First-principles data

DFT (PBEsol) run on cubic perovskite CsCdF3 (Pm-3m) finished: volume of the conventional unit cell = 88.81 Å³, number of formula units Z = 1
r²SCAN+rVV10 run on CrGaGeS₅ (#2) finished: volume of the conventional unit cell (32 atoms) = 641.0 Å³
r²SCAN+rVV10 run on full-Heusler Na₂SbTl finished: volume of the conventional unit cell (Z = 4) = 419.8 Å³
r2SCAN meta-GGA run on ordered RuSe₀.₂₅S₁.₇₅ (#146) finished: volume of the conventional unit cell (hexagonal axes) = 549.0 Å³, number of atoms in the cell = 36